## PtSiCSn (space group Pmm2)
MACE-MPA-0 (machine-learned potential) results
cell volume: 137.5 Å³
number of formula units Z: 2

## NbMoW2 (space group P4/mmm)
PET-MAD-S 1.6 (machine-learned potential) results
cell volume (4 atoms): 65.53 Å³

## SnGeO4 (space group I-4m2)
PET-OMAD-S (machine-learned potential) results
cell volume (12 atoms): 145.7 Å³

## Li7B2 (space group Cmmm)
r2SCAN meta-GGA results
cell volume: 292.7 Å³
number of atoms in the cell: 18

## VWZn (space group P3m1)
DFT-LDA results
cell volume: 41.11 Å³
number of formula units Z: 1
volume per atom: 13.70 Å³

## Ca4ZnIn2 (space group R-3m)
r2SCAN meta-GGA results
cell volume (hexagonal axes, Z = 3): 650.8 Å³
volume per atom: 30.99 Å³

## AlGa3P4 (space group P3m1)
GFN1-xTB (tight binding) results
cell volume: 177.7 Å³
number of formula units Z: 1

## Ag2Al2STe3 (space group C2)
MACE-MPA-0 (machine-learned potential) results
cell volume: 465.5 Å³
number of atoms in the cell: 16